CaCd3 (#221), compare: structure / BEEF-vdW against the same structure / E − E_ref in BEEF-vdW (ref: lower-energy structure in the trial report): 15 meV/atom